At the DFT-r2SCAN level, yttrium ruthenium oxide (Y3RuO7) (space group C222_1) shows a total magnetic moment per formula unit of 0.00 μB.
According to DFT-r2SCAN, Li2NiRhO4 (space group P2/m) has a total magnetic moment per formula unit of 1.00 μB.
According to r2SCAN+rVV10, BiRhTe (space group Pc) has a total magnetic moment per formula unit of 0.00 μB.
At the r2SCAN+rVV10 level, Ta2BSe2 (space group R-3m) shows a total magnetic moment per formula unit of 0.00 μB.
According to r2SCAN+U+rVV10, CoS2O6F2 (space group P-3) has a total magnetic moment per formula unit of 3.00 μB.
At the revTPSS level, iron lead silicide (Fe4PbSi3) (space group R3) (remark: another spin order may be lower) shows a total magnetic moment per formula unit of 4.14 μB.
According to DFT-r2SCAN, magnesium cadmium iron fluoride (MgCdFeF6) (space group C2/c) (remark: another spin order may be lower) has a total magnetic moment per formula unit of 4.00 μB.
According to DFT-r2SCAN, the Co-Ga compound CoGa2 (space group P4/mmm) has a total magnetic moment per formula unit of 0.07 μB.
According to DFT-PBE, BeV2Zn3 (space group P63/mmc) has a total magnetic moment per formula unit of 0.00 μB.
At the r2SCAN+rVV10 level, MgSiTe3 (space group R-3) shows a total magnetic moment per formula unit of 0.00 μB.
According to DFT-r2SCAN, the Ta-Fe compound TaFe5 (space group Cmmm) has a total magnetic moment per formula unit of 10.79 μB.
At the DFT-HSE06 level, hafnium tin oxide (HfSn2O6) (space group P4_2/mnm) shows a total magnetic moment per formula unit of 0.00 μB.
At the DFT-PBEsol level, the Th-Pt-Cd compound Th3PtCd5 (space group P-62m) shows a total magnetic moment per formula unit of 0.00 μB.
According to DFT-r2SCAN, Ce3Ge2Si (space group Cmcm) has a total magnetic moment per formula unit of 0.00 μB.
According to r2SCAN+rVV10, α-Hg2MoO4 has a total magnetic moment per formula unit of 0.00 μB.
At the DFT-PBEsol level, MgLa2FeS6 (space group R-3) (remark: another spin order may be lower) shows a total magnetic moment per formula unit of 1.82 μB.
According to DFT-r2SCAN, NaCa2Lu2AsS4 (space group C2/m) has a total magnetic moment per formula unit of 0.00 μB.
At the DFT-r2SCAN level, lanthanum tungsten nitride (LaWN3) (space group R3m) shows a total magnetic moment per formula unit of 0.00 μB.
According to DFT-r2SCAN, Y2TiNbGe2 (space group P-4m2) (remark: doubtful; other calculations of this phase find no net moment) has a total magnetic moment per formula unit of 0.79 μB.
According to HISS, Re3Se2Te4 (space group P-6m2) (remark: another spin order may be lower) has a total magnetic moment per formula unit of 2.06 μB.
According to DFT-r2SCAN, Ba2ZrSe2S2 (space group Pbam) has a total magnetic moment per formula unit of 0.00 μB.
At the optB86b-vdW level, C15 Laves phase TaV2 shows a total magnetic moment per formula unit of 0.00 μB.
According to DFT-r2SCAN, Li2Pd (space group P6/mmm) has a total magnetic moment per formula unit of 0.00 μB.
At the r2SCAN+rVV10 level, the Zr-Os-Sn compound Zr5OsSn2 (space group I4/mcm) shows a total magnetic moment per formula unit of 0.00 μB.